First-principles data

## Mn5Br6Cl6 (space group P1)
r2SCAN+rVV10 results
formation energy from the elements: -1.3 eV/atom

## CrMoBr6 (chromium molybdenum bromide) (space group Fdd2)
r2SCAN+rVV10 results
formation energy from the elements: -0.9 eV/atom

## TeF5 (space group P1)
r2SCAN+D4 results
formation energy from the elements: -2.2 eV/atom

## rhodochrosite (MnCO3) (space group R-3c)
r2SCAN+U+rVV10 results
formation energy from the elements: -1.8 eV/atom
experiment: formation enthalpy = -894.1 kJ/mol (rhodochrosite, 298.15 K)

## SnSe (space group R-3m)
vdW-DF-cx results
formation energy from the elements: -0.4 eV/atom
experiment: SnSe (Pnma): formation enthalpy = -94.1 kJ/mol (298 K)

## Rb2FBr (space group P4/mbm)
GGA-PBE results
formation energy from the elements: -2.2 eV/atom

## ZrBe2 (space group P63/mmc)
r2SCAN meta-GGA results
formation energy from the elements: -0.2 eV/atom

## AsOBr (space group Pbcm)
r2SCAN+rVV10 results
formation energy from the elements: -0.9 eV/atom

## NbF2 (niobium fluoride) (space group P42/mnm)
r2SCAN meta-GGA results
formation energy from the elements: -2.3 eV/atom

## Zn4Se3S (space group P-43m)
GGA-PBEsol results
formation energy from the elements: -0.7 eV/atom

## EuNi5H4 (europium nickel hydride) (space group Cmmm)
r2SCAN meta-GGA results
formation energy from the elements: -0.2 eV/atom

## Li2MgCl4 (lithium magnesium chloride) (space group Pc)
r2SCAN meta-GGA results
formation energy from the elements: -2.1 eV/atom

## TlUVO6 (thallium uranium vanadium oxide) (space group P21/c)
r2SCAN meta-GGA results
formation energy from the elements: -2.6 eV/atom

## Zn3Al2Te6 (space group Pmm2)
HSEsol results
formation energy from the elements: -0.6 eV/atom

## AlWCO (space group P3m1)
GGA-PBEsol results
formation energy from the elements: -0.7 eV/atom

## Ru3RhB6 (space group P-6m2)
r2SCAN meta-GGA results
formation energy from the elements: -0.3 eV/atom